HSE06, on the structure from r2SCANh gives Ti4Ta2O13 (space group Ima2) a high-frequency dielectric constant (HSE06) of 6.03.